DFT results

Cl2 F8 Na1 (space group C2/c) by hybrid DFT (HSE06) → maximum absolute site-projected moment within Cl spheres 0.14 μB
Cu3 Fe4 O12 Pr1 (space group Im-3) by hybrid DFT (HSE06) (remark: 4f moments left out) → maximum absolute site-projected moment within Fe spheres 3.98 μB